Simulation summary

[r²SCAN with HSE06 band edges] SnZr on amorphous Al2O3 (remark: a learned potential made the glass; doubtful): p-type SBH = 4.33 eV